Calculated properties

formula, space group, theory, remark, result
hexagonal Ba3C3CoN3, P6_3/m, r2SCAN + SOC, "The undoped crystal's own electrons and holes change the coefficient by 10 μV/K or more up to 10¹⁸ per cm³ at 600 K and up to 10¹⁹ at 900 K, and the second set's often at heavier doping and lower temperature too. Those values hang on the gap, and on giving electrons and holes the same relaxation time. r2SCAN usually makes a gap too narrow. HSE06 gives these bands a gap of 1.18 eV", undoped electrical conductivity over relaxation time at 600 K 0.0045 ×10¹⁸ per Ω m s; undoped electrical conductivity over relaxation time at 900 K 0.089 ×10¹⁸ per Ω m s
trigonal BaGaGeH, P3m1, r2SCAN + SOC, "The undoped crystal's own electrons and holes change the coefficient by 10 μV/K or more up to 10¹⁸ per cm³ at 600 K and up to 10¹⁹ at 900 K, and the second set's often at heavier doping and lower temperature too. Those values, of which some even have their sign reversed, hang on the gap, and on giving electrons and holes the same relaxation time. r2SCAN usually makes a gap too narrow. HSE06 gives these bands a gap of 0.81 eV", "conductivity-to-relaxation-time ratio (undoped, a direction, 300 K) 9.1e-05 ×10¹⁸ per Ω m s; conductivity-to-relaxation-time ratio (undoped, a direction, 600 K) 0.036 ×10¹⁸ per Ω m s; conductivity-to-relaxation-time ratio (undoped, a direction, 900 K) 0.38 ×10¹⁸ per Ω m s; intrinsic c-axis conductivity per unit relaxation time (σc/τ) at room temperature 9.7e-06 ×10¹⁸ per Ω m s; intrinsic c-axis conductivity per unit relaxation time (σc/τ) at T = 600 K 0.0043 ×10¹⁸ per Ω m s; intrinsic c-axis conductivity per unit relaxation time (σc/τ) at T = 900 K 0.061 ×10¹⁸ per Ω m s"
YCu3S3, P-31m, r2SCAN + SOC, -, undoped electrical conductivity over relaxation time at 900 K 0.0010 ×10¹⁸ per Ω m s
monoclinic Ba3Ta2S8 (barium tantalum sulfide), P2/m, HSE06 + SOC, -, undoped electrical conductivity over relaxation time at 900 K 0.00096 ×10¹⁸ per Ω m s
orthorhombic PbCdO3 (lead cadmium oxide), Pnma, r2SCAN + SOC, "The undoped crystal's own electrons and holes change the coefficient by 10 μV/K or more up to 10¹⁹ per cm³ at 300 K, up to 10²⁰ at 600 K and up to 10²¹ at 900 K, and the second set's often at heavier doping and lower temperature too. Those values, of which some even have their sign reversed, hang on the gap, and on giving electrons and holes the same relaxation time. r2SCAN usually makes a gap too narrow", undoped electrical conductivity over relaxation time at 600 K 1.8 ×10¹⁸ per Ω m s; undoped electrical conductivity over relaxation time at 900 K 4.8 ×10¹⁸ per Ω m s
tetragonal CaBi2O6 (calcium bismuth oxide), P4_2/mnm, r2SCAN + SOC, "The undoped crystal's own electrons and holes change the coefficient by 10 μV/K or more up to 10¹⁹ per cm³ at 300 K, up to 10²⁰ at 600 K and up to 10²¹ at 900 K, and the second set's often at heavier doping and lower temperature too. Those values, of which some even have their sign reversed, hang on the gap, and on giving electrons and holes the same relaxation time. r2SCAN usually makes a gap too narrow. HSE06 gives these bands a gap of 0.99 eV", undoped electrical conductivity over relaxation time at room temperature 0.17 ×10¹⁸ per Ω m s; undoped electrical conductivity over relaxation time at 600 K 1.3 ×10¹⁸ per Ω m s; undoped electrical conductivity over relaxation time at 900 K 3.3 ×10¹⁸ per Ω m s
Cu2WS4, P-42m, r2SCAN + SOC, -, "conductivity-to-relaxation-time ratio (undoped, a direction, 900 K) 0.0016 ×10¹⁸ per Ω m s; intrinsic c-axis conductivity per unit relaxation time (σc/τ) at T = 900 K 0.0017 ×10¹⁸ per Ω m s"
gray As, R-3m, r2SCAN + SOC, "The undoped crystal's own electrons and holes change the coefficient by 10 μV/K or more up to 10²⁰ per cm³ at 300 K, up to 10²¹ at 600 K and up to 10²¹ at 900 K, and the second set's often at heavier doping and lower temperature too. Those values hang on the overlap, and on giving electrons and holes the same relaxation time. r2SCAN can close a real gap. HSE06 gives these bands no gap", "conductivity-to-relaxation-time ratio (undoped, a direction, 300 K) 130 ×10¹⁸ per Ω m s; conductivity-to-relaxation-time ratio (undoped, a direction, 600 K) 130 ×10¹⁸ per Ω m s; conductivity-to-relaxation-time ratio (undoped, a direction, 900 K) 140 ×10¹⁸ per Ω m s; intrinsic c-axis conductivity per unit relaxation time (σc/τ) at room temperature 120 ×10¹⁸ per Ω m s; intrinsic c-axis conductivity per unit relaxation time (σc/τ) at T = 600 K 120 ×10¹⁸ per Ω m s; intrinsic c-axis conductivity per unit relaxation time (σc/τ) at T = 900 K 120 ×10¹⁸ per Ω m s"
monoclinic Sc2SnTe4 (scandium tin telluride), C2/m, r2SCAN + SOC, "The undoped crystal's own electrons and holes change the coefficient by 10 μV/K or more up to 10¹⁹ per cm³ at 300 K, up to 10²⁰ at 600 K and up to 10²⁰ at 900 K, and the second set's often at heavier doping and lower temperature too. Those values, of which some even have their sign reversed, hang on the gap, and on giving electrons and holes the same relaxation time. r2SCAN usually makes a gap too narrow. HSE06 gives these bands a gap of 0.27 eV", undoped electrical conductivity over relaxation time at room temperature 0.92 ×10¹⁸ per Ω m s; undoped electrical conductivity over relaxation time at 600 K 3.4 ×10¹⁸ per Ω m s; undoped electrical conductivity over relaxation time at 900 K 6.8 ×10¹⁸ per Ω m s
La2ZnPdO6, P21/c, r2SCAN + SOC, -, undoped electrical conductivity over relaxation time at 900 K 0.00046 ×10¹⁸ per Ω m s
NbO2, P2/c, r2SCAN + SOC, "The undoped crystal's own electrons and holes change the coefficient by 10 μV/K or more up to 10²¹ per cm³ at 300 K, up to 10²¹ at 600 K and up to 10²¹ at 900 K, and the second set's often at heavier doping and lower temperature too. Those values, of which some even have their sign reversed, hang on the overlap, and on giving electrons and holes the same relaxation time. r2SCAN can close a real gap", undoped electrical conductivity over relaxation time at room temperature 49 ×10¹⁸ per Ω m s; undoped electrical conductivity over relaxation time at 600 K 54 ×10¹⁸ per Ω m s; undoped electrical conductivity over relaxation time at 900 K 60 ×10¹⁸ per Ω m s
Na2PtS2, Cmc21, r2SCAN + SOC, "The undoped crystal's own electrons and holes change the coefficient by 10 μV/K or more up to 10¹⁸ per cm³ at 900 K, and the second set's often at heavier doping and lower temperature too. Those values hang on the gap, and on giving electrons and holes the same relaxation time. r2SCAN usually makes a gap too narrow. HSE06 gives these bands a gap of 2.26 eV", undoped electrical conductivity over relaxation time at 900 K 0.0045 ×10¹⁸ per Ω m s
Sc2Te3, C2/m, HSE06 + SOC, -, "σ/τ (undoped, best-conducting axis, 300 K) 0.022 ×10¹⁸ per Ω m s; σ/τ (undoped, best-conducting axis, 600 K) 0.59 ×10¹⁸ per Ω m s; σ/τ (undoped, best-conducting axis, 900 K) 2.2 ×10¹⁸ per Ω m s; undoped σ/τ along the second-best conducting axis at room temperature 0.022 ×10¹⁸ per Ω m s; undoped σ/τ along the second-best conducting axis at 600 K 0.58 ×10¹⁸ per Ω m s; undoped σ/τ along the second-best conducting axis at 900 K 2.2 ×10¹⁸ per Ω m s"
monoclinic AsGe2Hg2P3, C2, r2SCAN + SOC, "The undoped crystal's own electrons and holes change the coefficient by 10 μV/K or more up to 10¹⁸ per cm³ at 300 K, up to 10¹⁹ at 600 K and up to 10¹⁹ at 900 K, and the second set's often at heavier doping and lower temperature too. Those values, of which some even have their sign reversed, hang on the gap, and on giving electrons and holes the same relaxation time. r2SCAN usually makes a gap too narrow. HSE06 gives these bands a gap of 0.49 eV", undoped electrical conductivity over relaxation time at room temperature 0.10 ×10¹⁸ per Ω m s; undoped electrical conductivity over relaxation time at 600 K 0.60 ×10¹⁸ per Ω m s; undoped electrical conductivity over relaxation time at 900 K 1.4 ×10¹⁸ per Ω m s
orthorhombic Sr3In4Pb intermetallic, Cmcm, HSE06 + SOC, -, "conductivity-to-relaxation-time ratio (undoped, a direction, 300 K) 110 ×10¹⁸ per Ω m s; conductivity-to-relaxation-time ratio (undoped, a direction, 600 K) 110 ×10¹⁸ per Ω m s; conductivity-to-relaxation-time ratio (undoped, a direction, 900 K) 110 ×10¹⁸ per Ω m s; ratio of b-axis electrical conductivity to relaxation time at room temperature without doping 56 ×10¹⁸ per Ω m s; ratio of b-axis electrical conductivity to relaxation time at 600 K without doping 57 ×10¹⁸ per Ω m s; ratio of b-axis electrical conductivity to relaxation time at 900 K without doping 59 ×10¹⁸ per Ω m s"
orthorhombic YGaTe3 (yttrium gallium telluride), Ama2, HSE06 + SOC, -, undoped electrical conductivity over relaxation time at 600 K 0.00093 ×10¹⁸ per Ω m s; undoped electrical conductivity over relaxation time at 900 K 0.025 ×10¹⁸ per Ω m s
Mg2Rh5GeB2, P4/mbm, r2SCAN + SOC, "The undoped crystal's own electrons and holes change the coefficient by 10 μV/K or more up to 10²⁰ per cm³ at 300 K, up to 10²⁰ at 600 K and up to 10²¹ at 900 K, and the second set's often at heavier doping and lower temperature too. Those values hang on the overlap, and on giving electrons and holes the same relaxation time. r2SCAN can close a real gap", undoped electrical conductivity over relaxation time at room temperature 150 ×10¹⁸ per Ω m s; undoped electrical conductivity over relaxation time at 600 K 150 ×10¹⁸ per Ω m s; undoped electrical conductivity over relaxation time at 900 K 160 ×10¹⁸ per Ω m s
trigonal S4Se2W3, P3m1, HSE06 + SOC, -, "conductivity-to-relaxation-time ratio (undoped, a direction, 600 K) 0.00039 ×10¹⁸ per Ω m s; conductivity-to-relaxation-time ratio (undoped, a direction, 900 K) 0.018 ×10¹⁸ per Ω m s"
monoclinic AsIrSb, P2_1/c, r2SCAN + SOC, "The undoped crystal's own electrons and holes change the coefficient by 10 μV/K or more up to 10¹⁸ per cm³ at 900 K, and the second set's often at heavier doping and lower temperature too. Those values hang on the gap, and on giving electrons and holes the same relaxation time. r2SCAN usually makes a gap too narrow. HSE06 gives these bands a gap of 1.22 eV", "σ/τ (undoped, best-conducting axis, 600 K) 0.0023 ×10¹⁸ per Ω m s; σ/τ (undoped, best-conducting axis, 900 K) 0.090 ×10¹⁸ per Ω m s; undoped σ/τ along the second-best conducting axis at 600 K 0.0016 ×10¹⁸ per Ω m s; undoped σ/τ along the second-best conducting axis at 900 K 0.064 ×10¹⁸ per Ω m s; σ3/τ (undoped, 600 K) 0.00085 ×10¹⁸ per Ω m s; σ3/τ (undoped, 900 K) 0.038 ×10¹⁸ per Ω m s"
monoclinic CuMo2O8Sb, C2/c, r2SCAN + SOC, "The undoped crystal's own electrons and holes change the coefficient by 10 μV/K or more up to 10¹⁹ per cm³ at 600 K and up to 10²⁰ at 900 K, and the second set's often at heavier doping and lower temperature too. Those values, of which some even have their sign reversed, hang on the gap, and on giving electrons and holes the same relaxation time. r2SCAN usually makes a gap too narrow. HSE06 gives these bands a gap of 1.51 eV; The holes are so heavy that they may hop rather than move in bands, which the calculation assumes", "σ/τ (undoped, best-conducting axis, 600 K) 0.021 ×10¹⁸ per Ω m s; σ/τ (undoped, best-conducting axis, 900 K) 0.29 ×10¹⁸ per Ω m s; undoped σ/τ along the second-best conducting axis at 600 K 0.0091 ×10¹⁸ per Ω m s; undoped σ/τ along the second-best conducting axis at 900 K 0.13 ×10¹⁸ per Ω m s"
hexagonal ScAuGe (scandium gold germanide), P6_3mc, r2SCAN + SOC, "The undoped crystal's own electrons and holes change the coefficient by 10 μV/K or more up to 10²⁰ per cm³ at 300 K, up to 10²⁰ at 600 K and up to 10²⁰ at 900 K, and the second set's often at heavier doping and lower temperature too. Those values, of which some even have their sign reversed, hang on the overlap, and on giving electrons and holes the same relaxation time. r2SCAN can close a real gap. HSE06 gives these bands no gap", "conductivity-to-relaxation-time ratio (undoped, a direction, 300 K) 33 ×10¹⁸ per Ω m s; conductivity-to-relaxation-time ratio (undoped, a direction, 600 K) 39 ×10¹⁸ per Ω m s; conductivity-to-relaxation-time ratio (undoped, a direction, 900 K) 46 ×10¹⁸ per Ω m s; intrinsic c-axis conductivity per unit relaxation time (σc/τ) at room temperature 13 ×10¹⁸ per Ω m s; intrinsic c-axis conductivity per unit relaxation time (σc/τ) at T = 600 K 17 ×10¹⁸ per Ω m s; intrinsic c-axis conductivity per unit relaxation time (σc/τ) at T = 900 K 22 ×10¹⁸ per Ω m s"
orthorhombic AgBi2InS5 (silver bismuth indium sulfide), Cmc2_1, HSE06 + SOC, -, undoped electrical conductivity over relaxation time at 900 K 0.00057 ×10¹⁸ per Ω m s
tetragonal Ga2GeSe, I-42d, r2SCAN + SOC, "The undoped crystal's own electrons and holes change the coefficient by 10 μV/K or more up to 10¹⁸ per cm³ at 900 K, and the second set's often at heavier doping and lower temperature too. Those values hang on the gap, and on giving electrons and holes the same relaxation time. r2SCAN usually makes a gap too narrow. HSE06 gives these bands a gap of 1.14 eV", "conductivity-to-relaxation-time ratio (undoped, a direction, 600 K) 0.0030 ×10¹⁸ per Ω m s; conductivity-to-relaxation-time ratio (undoped, a direction, 900 K) 0.063 ×10¹⁸ per Ω m s; intrinsic c-axis conductivity per unit relaxation time (σc/τ) at T = 600 K 0.0029 ×10¹⁸ per Ω m s; intrinsic c-axis conductivity per unit relaxation time (σc/τ) at T = 900 K 0.063 ×10¹⁸ per Ω m s"
cubic In3AlP4 (indium aluminum phosphide), P-43m, r2SCAN + SOC, -, undoped electrical conductivity over relaxation time at 900 K 0.00020 ×10¹⁸ per Ω m s